Calculated properties

| crystal | space group | case | functional | result |
|---|---|---|---|---|
| B4 Ga8 O18 | Cm, monoclinic | temperature: 300, grain: 1 | Boltzmann equation in r2SCAN | average lattice thermal conductivity at 300 K from the Boltzmann transport equation with r2SCAN 5.30 W/(m·K); lowest principal lattice thermal conductivity at 300 K from the phonon Boltzmann equation with r2SCAN force constants 3.98 W/(m·K); ratio of maximum to minimum directional lattice thermal conductivity at 300 K from the Boltzmann transport equation with the r2SCAN functional 1.81; r2SCAN BTE mode-averaged phonon linewidth normalized by frequency at 300 K 1.60 %; off-diagonal share of the lattice thermal conductivity at 300 K from r2SCAN Boltzmann transport 8.00 %; κ_l,avg at T = 300 K and grain size d = 1 nm from r²SCAN Boltzmann transport calculations 0.760 W/(m·K) |
| B2 C1 S1 | I-42d, tetragonal | - | Boltzmann equation in r2SCAN | average lattice thermal conductivity at 300 K from the Boltzmann transport equation with r2SCAN 136.49 W/(m·K); lowest principal lattice thermal conductivity at 300 K from the phonon Boltzmann equation with r2SCAN force constants 131.39 W/(m·K); ratio of maximum to minimum directional lattice thermal conductivity at 300 K from the Boltzmann transport equation with the r2SCAN functional 1.12; r2SCAN BTE mode-averaged phonon linewidth normalized by frequency at 300 K 0.10 %; off-diagonal share of the lattice thermal conductivity at 300 K from r2SCAN Boltzmann transport 0.00 % |
| BaTa2Se4 | Pbcm | temperature: 300 | Boltzmann equation in r2SCAN | average lattice thermal conductivity at 300 K from the Boltzmann transport equation with r2SCAN 3.78 W/(m·K); lowest principal lattice thermal conductivity at 300 K from the phonon Boltzmann equation with r2SCAN force constants 1.88 W/(m·K); ratio of maximum to minimum directional lattice thermal conductivity at 300 K from the Boltzmann transport equation with the r2SCAN functional 2.77; r2SCAN BTE mode-averaged phonon linewidth normalized by frequency at 300 K 0.64 %; off-diagonal share of the lattice thermal conductivity at 300 K from r2SCAN Boltzmann transport 2.37 % |
| Ta3NbO6 (tantalum niobium oxide) | P-1, triclinic | temperature: 300, grain: 50 | Boltzmann equation in r2SCAN | average lattice thermal conductivity at 300 K from the Boltzmann transport equation with r2SCAN 13.53 W/(m·K); lowest principal lattice thermal conductivity at 300 K from the phonon Boltzmann equation with r2SCAN force constants 12.71 W/(m·K); ratio of maximum to minimum directional lattice thermal conductivity at 300 K from the Boltzmann transport equation with the r2SCAN functional 1.11; r2SCAN BTE mode-averaged phonon linewidth normalized by frequency at 300 K 0.78 %; off-diagonal share of the lattice thermal conductivity at 300 K from r2SCAN Boltzmann transport 1.17 %; average lattice thermal conductivity at 300 K for a grain size of 50 nm (r2SCAN) 4.5 W/(m·K) |